Computed values

CaH4P2O8 (monobasic calcium phosphate) [P-1] by r2SCAN -> ΔEf -2.02 eV/atom; vs expt.: formation enthalpy -744.4 kcal/mol (298 K, precipitated)